formula	symmetry	method	remark	result
calcite CaCO3	R-3c	r2SCAN meta-GGA	-	unit cell volume (hexagonal axes, Z = 6) 367.8 Å³; volume per atom 12.26 Å³
cubic ScRhZnGa	F$\bar{4}$3m	r2SCAN meta-GGA	-	cell volume V (Z = 4) 242.2 Å³
trigonal SrFeSbO$_{6}$	P312	r2SCAN meta-GGA	-	unit cell volume 121.1 Å³; number of formula units Z 1; volume per atom 13.46 Å³
Mg4HfSiO8	F-43m	PET-OMat-S (machine-learned potential)	-	unit-cell volume 603.7 Å³; number of atoms in the cell 56
tetragonal In$_{3}$AlSe$_{4}$	I$\bar{4}$2m	DFT (PBEsol)	-	unit cell volume 409.5 Å³; number of formula units Z 2
MgCd3Se2Te2	Amm2	DFT (PBEsol)	-	cell volume V 490.9 Å³; number of atoms in the cell 16; volume per atom 30.68 Å³
monoclinic AsSeI	P2$_{1}$/c	vdW-DF2	-	unit cell volume 434.9 Å³; number of atoms in the cell 12
rhombohedral Ir$_{4}$Cu$_{3}$	R3	DFT (PBEsol)	-	cell volume (hexagonal axes) 274.4 Å³; number of atoms in the cell 21
rock-salt lanthanum monotelluride	-	r²SCANh	-	conventional cell volume (Z = 4) 272.3 Å³
Rb2MnCl5	P4/mmm	r²SCANh	-	volume of the unit cell (8 atoms) 244.3 Å³
rhombohedral Mg$_{4}$ZnS$_{5}$	R$\bar{3}$m	r²SCAN+rVV10	-	conventional cell volume (hexagonal axes) 515.4 Å³; number of atoms in the cell 30
tetragonal BaMgAu	P4/nmm	r2SCAN meta-GGA	-	unit cell volume (Z = 2) 183.7 Å³
trigonal Cu$_{2}$Co$_{9}$O$_{11}$	P$\bar{3}$m1	r²SCAN+U	-	conventional cell volume (22 atoms) 224.0 Å³
tetragonal Li$_{3}$Ge$_{2}$	P4/mbm	DFT (PBE)	-	volume of the conventional unit cell 171.5 Å³; number of formula units Z 2; volume per atom 17.15 Å³
MoPI	P63mc	PBE+D3(BJ)	-	conventional cell volume (Z = 2) 119.3 Å³; volume per atom 19.88 Å³
BiUTiO6	P-31c	r²SCAN+U	-	conventional cell volume (Z = 2) 252.5 Å³; volume per atom 14.03 Å³
cubic YRhPdIn	F$\bar{4}$3m	BEEF-vdW	-	unit cell volume 310.3 Å³; number of atoms in the cell 16
orthorhombic RbFeTi$_{3}$O$_{8}$	Amm2	r2SCAN meta-GGA	-	unit cell volume 373.4 Å³; number of formula units Z 2
rhombohedral Pa$_{2}$Ni$_{9}$P	R3m	r2SCAN meta-GGA	-	conventional cell volume (hexagonal axes, Z = 3) 466.6 Å³
monoclinic Ga$_{2}$PAs	Cm	r2SCAN meta-GGA	-	unit-cell volume 343.2 Å³; number of formula units Z 4
GaPO4	C2221	PBE+D4	-	volume of the conventional unit cell (Z = 4) 320.4 Å³
hexagonal HfV$_{2}$N$_{3}$	P$\bar{6}$m2	r2SCAN meta-GGA	-	volume of the unit cell 114.4 Å³; number of formula units Z 2; volume per atom 9.537 Å³
tetragonal HfPtPd$_{2}$	I4/mmm	r2SCAN meta-GGA	-	unit-cell volume 128.0 Å³; number of formula units Z 2; volume per atom 16.00 Å³
BiFe2O5	Pbam	r²SCAN+U	-	unit cell volume (32 atoms) 385.3 Å³
Fe6Sn	C2/m	DFT (PBEsol)	-	unit cell volume (14 atoms) 171.9 Å³
AuAlI4	I-4	r2SCAN meta-GGA	-	cell volume V 478.3 Å³; number of formula units Z 2
orthorhombic VFe	Imma	DFT-LDA	doubtful	cell volume (Z = 4) 88.33 Å³
Zr4NbAl3	P4/mmm	r2SCAN meta-GGA	-	conventional cell volume (Z = 1) 156.5 Å³
monoclinic ZrSn$_{3}$S$_{7}$Se	Pm	MACE-MPA-0+D3(BJ) (machine-learned potential)	-	unit cell volume (Z = 1) 270.8 Å³; volume per atom 22.57 Å³
orthorhombic Mg$_{4}$Fe$_{3}$O$_{8}$	Immm	r²SCAN+U	-	unit cell volume (Z = 2) 300.0 Å³; volume per atom 10.00 Å³
CsCl-type ThBi	-	MACE-MPA-0 (machine-learned potential)	-	unit cell volume 61.39 Å³; number of formula units Z 1; volume per atom 30.70 Å³
trigonal Cu4SSeTe2	P3m1	MACE-MPA-0 (machine-learned potential)	-	unit cell volume 179.3 Å³; number of atoms in the cell 8